Calculated properties

Calculations on Li1 Na5 Po2 Te1 in No. 44 with DFT (PBEsol) (remark: doubtful) yield a reciprocal of the direction-averaged inverse hole effective mass of 0.517 m0. With DFT (r2SCAN), we obtain for BaCdOSe in P63mc a reciprocal of the direction-averaged inverse hole effective mass of 0.474 m0. With DFT (PBEsol), we obtain for C1 Ga1 O1 Y1 in No. 166 a reciprocal of the direction-averaged inverse hole effective mass of 0.292 m0, a Voigt–Reuss–Hill shear modulus of 98.00 GPa, an E_VRH of 243.4 GPa, an elastic stiffness c11 of 311.1 GPa and an elastic stiffness c12 of 77.40 GPa. With MVS, we obtain for NaSeO4 in P-1 (remark: doubtful) a reciprocal of the direction-averaged inverse hole effective mass of 8.582 m0. With SCAN+rVV10, we obtain for Y3GaAl2N6 in P3m1 a reciprocal of the direction-averaged inverse hole effective mass of 1.972 m0. With PBEsol+D3(BJ), we obtain for Hg1 Se2 Zn1 in No. 115 (remark: doubtful: the gap is so narrow that the bands may be inverted) a reciprocal of the direction-averaged inverse hole effective mass of 0.061 m0. With TM, we obtain for C₁₀H₈I₂N₂Pt in No. 15 (remark: doubtful) a reciprocal of the direction-averaged inverse hole effective mass of 3.139 m0. Calculations on C8H12S4 in P-1 (at 1.5 GPa) with HSE06+D3 (remark: doubtful) yield a reciprocal of the direction-averaged inverse hole effective mass of 1.960 m0. Calculations on half-Heusler NbIrGe in F-43m with DFT (r2SCAN) yield a reciprocal of the direction-averaged inverse hole effective mass of 0.650 m0, a Voigt–Reuss–Hill shear modulus of 83.97 GPa, an E_VRH of 221.7 GPa, an elastic stiffness c11 of 289.8 GPa and an elastic stiffness c12 of 163.3 GPa. With DFT (r2SCAN), we obtain for Ge1 O3 Si1 in No. 13 a reciprocal of the direction-averaged inverse hole effective mass of 4.177 m0, a Voigt–Reuss–Hill shear modulus of 33.89 GPa, an E_VRH of 82.08 GPa, a Voigt-Reuss-Hill Poisson ratio ν_VRH of 0.211 and an aggregate compressional wave velocity V_P of 5.153 km/s. With r2SCAN+rVV10, we obtain for CH3SiNO in Pnma a reciprocal of the direction-averaged inverse hole effective mass of 2.510 m0. With MS2, we obtain for ZrAuGa in F-43m (remark: doubtful) a reciprocal of the direction-averaged inverse hole effective mass of 0.876 m0.